DFT results

MACE-MPA-0 (machine-learned potential) predicts that Zr2Pt2Si3Ge (Pmm2) has a unit cell volume of 135.4 Å³ and a number of formula units Z of 1.
r2SCAN+rVV10 predicts that BiMgCdAlTe2 (Imm2) has a unit cell volume (Z = 2) of 399.7 Å³.
SevenNet-0 (machine-learned potential) gives Hf2TiCN2 (P3m1) a unit cell volume (Z = 1) of 67.51 Å³.
HISS gives Na2Li2CaBi2 (R-3m) a cell volume (hexagonal axes, 21 atoms) of 559.0 Å³.
HSEsol gives GeSi6C (R3m) a unit cell volume (hexagonal axes) of 426.6 Å³ and a number of atoms in the cell of 24.
r2SCAN0 gives lacunar spinel GaV4S8 (F-43m) a cell volume V of 974.5 Å³ and a number of atoms in the cell of 52.
r2SCAN predicts that UMo2N6 (Amm2) has a volume of the conventional unit cell (18 atoms) of 241.2 Å³ and a volume per atom of 13.40 Å³.
r2SCAN predicts that ordered GeTe0.5S0.5 (P2_1/m) has a volume of the conventional unit cell of 202.0 Å³ and a number of atoms in the cell of 8.
MACE-MPA-0 (machine-learned potential) gives SrMgTi2O6 (Fm-3m) a cell volume V (40 atoms) of 473.0 Å³ and a volume per atom of 11.82 Å³.
r2SCAN+U gives ZnCoO(PO4) (P-1) a volume of the conventional unit cell of 171.7 Å³ and a number of atoms in the cell of 16.
r2SCAN+rVV10 gives Sr3Hg12TeS14 (C2) a cell volume of 1539 Å³ and a number of atoms in the cell of 60.
r2SCAN+rVV10 gives WMoTeSe3 (P3m1) a volume of the unit cell (12 atoms) of 261.8 Å³.
PBEsol predicts that Rb (Im-3m) has a cell volume of 172.4 Å³, a number of atoms in the cell of 2 and a volume per atom of 86.20 Å³.
PET-MAD-S 1.6 (machine-learned potential) predicts that In2GaAlSb4 (P3m1) has a unit cell volume of 256.5 Å³ and a number of atoms in the cell of 8.
r2SCAN gives PbCd2SSe2 (P3m1) a unit cell volume (Z = 1) of 144.2 Å³.
r2SCAN gives Ba5Al3F19 (I4/m) a unit cell volume of 1588 Å³ and a number of formula units Z of 4.